At the PBEsol level, ordered BiTe0.5S1.5 (space group P1, triclinic) (remark: doubtful) shows a lattice constant b of 7.180 Å.